Simulation summary

* rhombohedral ordered Sr0.5Ca0.5PSe3 (#146): r2SCAN+rVV10 formation energy per atom -1.03 eV/atom
* solid hydrogen peroxide (H2O2) (#92): r2SCAN meta-GGA formation energy per atom -0.52 eV/atom